When triclinic ZnTlAlSeTe$_{3}$ (#1) is calculated with r2SCAN meta-GGA, the unit-cell volume (7 atoms) is 219.5 Å³.
When La2B3C (Amm2) is calculated with GGA-PBEsol, the unit-cell volume (12 atoms) is 213.0 Å³.
We ran HSE03 on tetragonal VRu$_{2}$Zn (#123) and found that its unit-cell volume (4 atoms) is 53.01 Å³.
When Cs2SnF6 (P-3m1) is calculated with HSE06 hybrid DFT, the unit-cell volume is 181.7 Å³, the number of atoms in the cell is 9 and the volume per atom is 20.19 Å³.
When rocksalt NbC (#225) is calculated with vdW-DF2, the unit-cell volume (Z = 4) is 95.36 Å³ and the volume per atom is 11.92 Å³.
We ran r2SCAN meta-GGA on Ba3Sb2P4 (P4/mmm) and found that its unit-cell volume (9 atoms) is 303.9 Å³ and its volume per atom is 33.77 Å³.
We ran GGA-PBEsol on tetragonal MoW$_{6}$Al (#123) and found that its unit-cell volume (Z = 1) is 124.1 Å³ and its volume per atom is 15.52 Å³.
When tetragonal PaAsSe (#129) is calculated with r²SCAN+rVV10, the unit-cell volume (Z = 2) is 135.2 Å³ and the volume per atom is 22.54 Å³.